{"formula": "SnGe2Si", "sg": "I-42d", "xc": "Boltzmann equation in the hybrid HSE06", "ratio of the best direction's lattice thermal conductivity to the worst's at 300 K by the Boltzmann equation in HSE06": 1.16, "lattice thermal conductivity in its worst direction at 300 K by the Boltzmann equation in HSE06 [W/(m K)]": 27.20, "mean width of the phonons, as a share of their frequency, in HSE06 at 300 K [%]": 0.2, "mean lattice thermal conductivity at 300 K by the Boltzmann equation in HSE06 [W/(m K)]": 30.04}
{"formula": "orthorhombic Y₃InTe₂", "sg": "Immm, #71", "xc": "Boltzmann equation in the hybrid HSE06", "remark": "without scattering by electrons; metallic, and in good metals electrons carry most of the heat; the lattice part leaves out scattering by electrons, so may be too high", "ratio of the best direction's lattice thermal conductivity to the worst's at 300 K by the Boltzmann equation in HSE06": 1.83, "lattice thermal conductivity in HSE06 at 300 K in the worst direction [W/(m K)]": 10.61, "mean lattice thermal conductivity at 300 K by the Boltzmann equation in HSE06 [W/(m K)]": 13.62}